Q: What does r²SCAN+rVV10 give for C12H20Cl2N2O2Pd [P2_1]?
A: The cell volume V is 748.8 Å³ and the number of atoms in the cell is 78.